Calculated properties

## La5Se6 (lanthanum selenide) (C2/m, no. 12)
r²SCAN+rVV10 results
unit-cell volume (22 atoms): 667.7 Å³

## RuPdP (ruthenium palladium phosphide) (F-43m, no. 216)
GGA-PBEsol results
unit-cell volume: 169.2 Å³
number of formula units Z: 4

## silver
DFT-LDA results
unit-cell volume: 64.09 Å³
number of atoms in the cell: 4

## Sc3WRu4 (P4/mmm)
r2SCAN meta-GGA results
unit-cell volume: 127.2 Å³
number of atoms in the cell: 8

## CdHgSe2 (R3m)
PET-MAD-S 1.6 (machine-learned potential) results
unit-cell volume (hexagonal axes): 351.9 Å³
number of atoms in the cell: 12
volume per atom: 29.32 Å³

## lanthanum yttrium oxide (P3m1, no. 156)
GGA-PBEsol results
unit-cell volume: 73.13 Å³
number of formula units Z: 1

## jeppeite (potassium hexatitanate)
optB86b-vdW results
unit-cell volume (42 atoms): 533.8 Å³

## MgIn2ZrN4 (magnesium indium zirconium nitride) (I-42m, no. 121)
MACE-MPA-0 (machine-learned potential) results
unit-cell volume (Z = 2): 245.2 Å³
volume per atom: 15.33 Å³

## Au2AgGa (R-3m)
GGA-PBEsol results
unit-cell volume (hexagonal axes, 12 atoms): 200.7 Å³
volume per atom: 16.72 Å³

## ordered Zn0.25Cd0.75Se (P-43m, no. 215)
PET-OMat-S (machine-learned potential) results
unit-cell volume: 225.8 Å³
number of atoms in the cell: 8

## LaCu3Ga4O12 (lanthanum copper gallium oxide) (C2/m, no. 12)
r2SCAN meta-GGA results
unit-cell volume (Z = 2): 488.0 Å³

## AlBAs2 (R3m, no. 160)
PET-MAD-S 1.6 (machine-learned potential) results
unit-cell volume (hexagonal axes, 12 atoms): 218.8 Å³
volume per atom: 18.24 Å³

## Na2Ca3AgAs3 (Amm2)
HSE06 hybrid DFT results
unit-cell volume: 421.2 Å³
number of formula units Z: 2
volume per atom: 23.40 Å³

## intermetallic NbPd14Zn (P4/mmm, no. 123)
r2SCAN meta-GGA results
unit-cell volume (Z = 1): 239.0 Å³

## NbRhBi (F-43m)
HSE06 hybrid DFT results
unit-cell volume (12 atoms): 246.7 Å³

## Mg3MnS4 (P-43m)
r2SCAN meta-GGA results
unit-cell volume (Z = 1): 179.8 Å³
volume per atom: 22.48 Å³

## SrTi2ZrO6 (P4/mmm)
GGA-PBEsol results
unit-cell volume: 113.6 Å³
number of formula units Z: 1

## CaZnSnF6 (P312)
r2SCAN meta-GGA results
unit-cell volume: 137.4 Å³
number of formula units Z: 1

## Na2CdGe2S6 (Cc)
MS2 results
unit-cell volume (44 atoms): 1065 Å³

## ordered Ge0.5Si2.5N4 (Pm, no. 6)
PET-OMAD-S (machine-learned potential) results
unit-cell volume (14 atoms): 151.0 Å³
volume per atom: 10.79 Å³

## BaNi2H6 (barium nickel hydride) (P6/mmm, no. 191)
r2SCAN meta-GGA results
unit-cell volume (Z = 1): 88.74 Å³

## Mg3W2O10 (magnesium tungsten oxide) (Pbcn, no. 60)
r²SCAN+U results
unit-cell volume: 669.0 Å³
number of atoms in the cell: 60

## CuZnSe2 (R3m)
GGA-PBE results
unit-cell volume (hexagonal axes, Z = 3): 266.5 Å³
volume per atom: 22.21 Å³

## RbVTe2 (rubidium vanadium telluride) (C2/c, no. 15)
r²SCAN+rVV10 results
unit-cell volume: 581.9 Å³
number of atoms in the cell: 16